Computed values

Sn2BiTaO6 (Fm-3m, No. 225) by DFT (PBE) -> cell volume V (40 atoms) 628.8 Å³, volume per atom 15.72 Å³
alpha-lithium boronitride by r2SCAN meta-GGA -> cell volume V 111.2 Å³, number of formula units Z 2, volume per atom 9.270 Å³
K2PbHgCl6 (R3, No. 146) by vdW-DF2 -> cell volume V (hexagonal axes, 30 atoms) 982.0 Å³
SrAgAs (P63/mmc, No. 194) by rev-vdW-DF2 -> cell volume V 148.4 Å³, number of atoms in the cell 6
Heusler Co2FeGa by DFT-LDA -> cell volume V (Z = 4) 174.6 Å³, volume per atom 10.91 Å³
HfNb2O5 (P-1) by r2SCAN meta-GGA -> cell volume V (32 atoms) 436.8 Å³
Y2Fe2Si2B (Cm) by r2SCAN meta-GGA -> cell volume V (Z = 2) 236.7 Å³
BiIO6 (R3) by optB86b-vdW -> cell volume V (hexagonal axes, 24 atoms) 364.3 Å³
LiTaW3Si8N16 (R3m, No. 160) by r2SCAN meta-GGA -> cell volume V (hexagonal axes, Z = 3) 943.1 Å³
SrYCoO4 (I4mm, No. 107) by MACE-MPA-0 (machine-learned potential) -> cell volume V (14 atoms) 175.1 Å³
TaW2Co2 (I4/mmm) by DFT (PBE) -> cell volume V 143.2 Å³, number of atoms in the cell 10
Hf4Ta2C3N2 (R-3m, No. 166) by r2SCAN meta-GGA -> cell volume V (hexagonal axes) 413.8 Å³, number of atoms in the cell 33
Ti4In2BO (P-3m1, No. 164) by r2SCAN meta-GGA -> cell volume V 122.8 Å³, number of atoms in the cell 8, volume per atom 15.35 Å³
Fe3Co2Ni (P4/mmm, No. 123) by EAM (force field) -> cell volume V (Z = 1) 68.55 Å³
Li2ThAs2 (P-3m1, No. 164) by PET-OMat-S (machine-learned potential) -> cell volume V (Z = 1) 112.1 Å³
La2CuGaSi (Imm2, No. 44) by r2SCAN meta-GGA -> cell volume V (10 atoms) 226.4 Å³